Calculated properties

r2SCAN run on Ag2 Al1 Ga4 In1 La2 in Pmm2 finished: average DOS within approximately ±0.2 eV of the Fermi level = 0.279 states/eV per atom, G_H = 38.64 GPa, isotropic Young's modulus in the Voigt–Reuss–Hill (VRH) scheme = 99.47 GPa, polycrystalline Poisson's ratio ν (Hill average) = 0.287, longitudinal wave velocity of the polycrystalline aggregate = 4.277 km s⁻¹, speed of sound (shear waves, polycrystal) = 2.337 km s⁻¹
r2SCAN with spin–orbit coupling run on Co6 Cr5 Mn1 in Cmmm finished: magnetic hardness parameter κ = 0.15, spin magnetization = 1.63 T
r2SCAN run on Bi2 La2 Rh3 in I213 finished: V_zz at the La nucleus = -2.95 ×10²¹ V/m², EFG asymmetry parameter η at the La site = 0.00, magnitude of the La quadrupole coupling constant = 14.7 MHz, maximum lanthanum nuclear quadrupole resonance (NQR) frequency = 3.15 MHz, V_zz at the Rh nucleus = -11.2 ×10²¹ V/m², EFG asymmetry parameter η at the Rh site = 0.01
LDA run on Al1 B1 N1 P1 in Pmc21, neutral B antisite on the Al site (B_Al), 64 atoms/cell finished: calculated largest energy gap near the Fermi level = 0.838 eV, calculated occupied-unoccupied gap = 0.838 eV
r2SCAN run on As2 Ca1 Ta1 in R-3m, Sr on the Ca site (Sr_Ca), 1 out of 7 finished: lattice parameter a = 3.797 Å, cell parameter along the c axis = 20.53 Å, mean dopant–neighbour distance over the 6 closest atoms = 2.984 Å, ΔV_atom/V_atom = 1.244 %
SevenNet-l3i5 (machine-learned potential) run on Ca1 N1 Pt1 in P42/mmc finished: lowest ω_opt(Γ) (< 0 if imaginary) = 59.25 cm⁻¹
r2SCAN+rVV10 run on Cl6 Os1 Pb1 in C2/c finished: m_h at 6° to [001] = 4.2 mₑ, b-axis hole effective mass = 8.5 mₑ, effective hole mass along a direction tilted 6° from the normal to the b–c plane = 21 mₑ
r2SCAN run on ScAuOSe in Cmme (remark: without LO-TO splitting) finished: highest-frequency Γ mode without LO–TO splitting = 514 cm⁻¹